K2Sb2TeSe3 (P1), at the lattice parameters of Rb2Sb2TeSe3 / B3LYP / computed energy gap: 2.42 eV
Y2Ni3AuSn4 (P-4m2) / r²SCAN / total DOS at the Fermi energy calculated with SOC: 0.42 per eV per atom
BaCu2GeS4 (P3_121), fluorine-for-sulfur substitution, 6c position, (x, y, z) = (0.05, 0.53, 0.05), growth chemical potentials minimizing the defect's E_form / r2SCAN with HSE06 band edges / formation energy (charge +1, Fermi level at VBM): 0.60 eV / formation energy (charge 0, Fermi level at VBM): 2.19 eV / formation energy (charge -1, Fermi level at VBM): 3.18 eV
hexagonal MgTe (10-10)/trigonal SrMg2As2 (0001) / r2SCAN+rVV10 with HSE06 band edges / VBM of the film relative to the substrate: -0.92 eV / CBM of the film relative to the substrate: 0.33 eV
ordered Zr0.6Ti0.4 (C2/c) / r²SCAN / bandwidth of hyperbolic dispersion: 0.00 eV / mean imaginary part of the interband dielectric function from 800 to 2500 nm: 53
CsMn2InBr6 (C2/c) / r2SCAN+U+rVV10 / Néel point: 8.9 K / mean-field critical temperature: 52 K / Weiss temperature θW: -55 K / total magnon bandwidth W_mag: 5.4 meV / maximum spin wave speed c_max: 3.1 km/s
BaVS3 (Cc), neutral V vacancy, V-rich / r²SCAN / formation enthalpy: 4.54 eV
Bi10Mo3O24 (C2) / r²SCAN / elastic shear modulus: 31.5 GPa / Young's modulus E: 80.7 GPa / lateral contraction ratio ν: 0.28 / density: 7.87 g cm⁻³ / bulk modulus: 61.2 GPa / AU: 0.23
Zr4WZn3 (P4/mmm), Ag substituting for Zn (next to 1 W, 5 Zn and 8 Zr), 1 in 12 / SevenNet-l3i5 (machine-learned potential) (remark: doubtful: it relaxed to a cell whose proportions differ from the given one's by over 8%) / substitution energy E_sub: 0.47 eV
BaCa4Mg (Pmma) / r²SCAN / nearest-neighbour bond length d(Ca–Mg): 3.44 angstrom / nearest-neighbour bond length d(Ba–Mg): 3.92 angstrom
ScPt2Al2 (P2_1/m) / r²SCAN / reflectivity at 450 nm: 45 % / reflectivity at 550 nm: 51 % / reflectivity at 633 nm: 53 % / reflectivity at 650 nm: 54 %
YAuAl (Pnma) / r²SCAN / DOS(EF): 0.51 per eV per atom
FrKN4 (I4_1/amd) / r²SCAN / unscreened plasma energy of the conduction electrons: 1.94 eV / lowest principal unscreened plasma frequency: 1.08 eV / lowest plasmon excitation energy: 2.01 eV / width of the transparent region above the plasmon frequency: 5.64 eV / mean imaginary part of the interband dielectric function from 800 to 2500 nm: 3.5
PtNb8S20 (C2/m) / r2SCAN+rVV10 / slope of ln(magnetic moment) vs. ln(volume): 1.56 / bulk modulus: 34.2 GPa
In5GaP6 (P31m) / r2SCANh / computed direct band gap: 1.637 eV
Zr2Si (I4/mmm), (001) facet, t_film = 7.6 Å / PBEsol / surface energy: 1.98 J/m²